## Ge₃C in R3m
GFN1-xTB (tight binding) results
unit cell volume (hexagonal axes, Z = 3): 223.3 Å³
volume per atom: 18.61 Å³

## NpPt₂In₇ in I4/mmm
r2SCAN results
unit cell volume (20 atoms): 462.8 Å³
volume per atom: 23.14 Å³